DFT-HSE06 run on titanium nitride (TiN) finished: TO phonon wavenumber at the Brillouin zone centre = 550 1/cm